DFT results

zinc blende BAs by PET-OMAD-S (machine-learned potential) → unit cell volume (8 atoms) 109.1 Å³
hexagonal WSnS4 in P-6m2, hexagonal by r²SCAN+D3(BJ) → unit cell volume 121.2 Å³, number of atoms in the cell 6
cubic CuPd2Ga in Fm-3m, cubic by GGA-PBEsol → conventional cell volume (Z = 4) 215.9 Å³
B2AsSb in R3m by SG4 → unit cell volume (hexagonal axes) 375.4 Å³, number of atoms in the cell 24, volume per atom 15.64 Å³